DFT results

Mg4LaIr2 in P4_2/mnm, (100) slab, slab thickness = 12.6 Å
functional: BEEF-vdW
work function Φ: 3.99 eV